Crystal; Space group; System; Functional; Result; measured
CsAuSb; C2/m; -; r2SCAN meta-GGA; "density 6.93 g cm⁻³; energy relative to the most stable decomposition products 23 meV per atom"; -
Na₂Sr₂Pd; I4/mmm; -; r2SCAN, for the best-conducting or the mean polarisation; lowest plasmon energy ħω_p (highest-conductivity or averaged polarization) 4.53 eV; -
akimotoite (MgSiO3); R-3; at 6 GPa; PET-OMAD-S (machine-learned potential); bulk elastic modulus 225 GPa; MgSiO3 (ilmenite, R-3) at ambient pressure: bulk modulus 212 GPa (300 K)
NaAsF₄; C2; -; DFT (PBEsol); volume per atom 17.6 Å³/atom; -
Gd₅Bi₃; P6₃/mcm; -; r2SCAN+rVV10; "density 9.86 g cm⁻³; electronic density of states at the Fermi level N(EF) 0.47 per eV per atom"; -
Rh₂CoAl; Fm3̄m; -; r2SCAN meta-GGA; "density 9.32 g cm⁻³; cohesive energy Ec 5.34 eV atom⁻¹"; -
HfZrAsTe₂; R3m; -; r2SCAN+rVV10; total magnetic moment per atom 0.00 Bohr magnetons per atom; -
MgO (magnesia); -; -1.2% equibiaxial strain in (001); r2SCAN+D3(BJ); "strain energy 3.481 meV per atom; ⟨σ∥⟩ (tension positive) -4.922 GPa"; -